Calculations on VAs2O7 (P21) with r²SCAN+U and HSE06 yield a largest ω_LO among the polar modes of 985 cm⁻¹.
With PBEsol+U, we obtain for CuFe5O8 (F-43m) a largest ω_LO among the polar modes of 589 cm⁻¹.
Calculations on Pr2SiO4(CN2) (P-1) with r2SCAN meta-GGA yield a largest ω_LO among the polar modes of 2131 cm⁻¹.
Calculations on In2F3 (C2/m) with r2SCAN meta-GGA yield a largest ω_LO among the polar modes of 419 cm⁻¹.
Calculations on YWN3 (Cmcm) with r2SCAN meta-GGA yield a largest ω_LO among the polar modes of 981 cm⁻¹.
Calculations on TiSn2O4 (P42/mbc) with r2SCAN meta-GGA yield a largest ω_LO among the polar modes of 645 cm⁻¹.
Calculations on K2Zn2Si8O19 (C2) with r2SCAN meta-GGA yield a largest ω_LO among the polar modes of 1232 cm⁻¹.
With r2SCAN meta-GGA, we obtain for Er2Ti2O7 (Fd-3m) a largest ω_LO among the polar modes of 731 cm⁻¹.